Formula & Symmetry & System & experimental value & Functional & Result \\
\hline
Bi2Ni5O12 & C2/m & temperature: 300 & - & PET-OMat, anharmonic (SCPH), static frequency at 300 K (on a structure that the potential relaxed and DFT didn't) & static SCPH frequency of the lowest zone-center optical mode at 300 K using an MLIP 73 1/cm \\
rhombohedral LaGaO3 & R-3c & - & - & DFT (PBEsol) & m$_e$* 0.50 mₑ \\
Ba$_3$MgS$_4$ & Pm-3m & - & - & DFT (PBEsol) & birefringence n$_∥$ − n$_⊥$ relative to the optic axis 0.000 \\
Pb$_2$CdTe$_3$ & P-3m1 & - & - & PET-OMat-S (machine-learned potential) & bulk modulus K 39 GPa \\
ReGa3 & Cmmm & - & - & r2SCAN meta-GGA & signed spin polarisation of the current (majority +, minority −) 0.0 %; lowest plasma frequency ω$_p$ along any direction 0.58 eV; ω$_p$ (maximum over directions) 1.09 eV; resistivity–mean free path product 154.5 10⁻¹⁶ Ω m²; best-axis ρλ product 87.3 10⁻¹⁶ Ω m²; worst-axis ρλ product 275.0 10⁻¹⁶ Ω m² \\
AsI$_3$ & R-3 & - & static permittivity 5.4 (D0_5, trigonal, at 375 MHz) & PBE+D3(BJ) & static relative permittivity 19.1 \\
Rb$_2$CuF$_6$ & I4/mmm & - & - & DFT (PBE) & ΔE$_f$ -1.98 eV atom⁻¹ \\
Cu$_2$Al$_3$ & P-3m1 & +2% biaxial strain in the (0001) plane & - & rVV10 & calculated band gap 0.00 eV \\
PbLa$_2$S$_4$ & P222$_1$ & - & - & r2SCAN meta-GGA & electronic part of the relative permittivity (ε$_{el}$) 8.57 \\
LiZr2PTe2 & R-3m & - & - & PBEsol with the coupling to phonons & γ 4.82 mJ/(mol K²) \\
CaAlGeH & P3m1 & temperature: 300 & - & self-consistent phonons (a learned potential corrected by r2SCAN, on DFT's structure as the potential relaxed it when warm) & lowest static mode wavenumber in the superlattice at 300 K from SCPH using an r2SCAN-corrected machine-learned force field 52 1/cm; lowest cell-doubling ω$_{static}$ (SCPH, 300 K, r2SCAN-corrected MLP) 78 1/cm; static frequency of the lowest-lying zone-centre optic mode at 300 K by SCPH with an interatomic potential corrected to the r2SCAN level 134 1/cm; static frequency of the softest zone-centre optic mode, when that mode is polar, from SCPH at 300 K using an r²SCAN-corrected interatomic potential 134 1/cm; degree of anharmonicity at 300 K (SCPH, machine-learned potential corrected to r2SCAN) 0.31; F$_{vib}$(300 K, SCPH, r2SCAN-corrected MLIP) 35.8 meV/atom \\
Ba(NH2)2 & I4mm & - & - & G0W0@r2SCAN, before the exciton & calculated G0W0 band gap without excitonic effects 4.66 eV \\
HP3-SiS$_2$ & - & - & - & HSE06 hybrid DFT & calculated band gap 3.94 eV \\
Pd6Ge2P & P-62m & - & - & r2SCAN meta-GGA & mean atomic volume 14.7 Å3/atom \\
LiGaSSe & I212121 & - & - & DFT (PBE) & calculated E$_g$ (direct) 2.496 eV \\
Cs$_2$HfTe$_3$ & Cmcm & - & - & r2SCAN meta-GGA & crystallographic density D$_x$ 5.02 g/cc; crystal binding energy relative to isolated atoms 3.67 eV atom⁻¹ \\